Computed values

According to r2SCAN+U, pyrophanite (manganese titanate) has an overpotential of oxygen evolution of 0.53 V, a free energy of the step from OH to O of 1.76 eV and a free energy of adsorbed OH of 0.87 eV.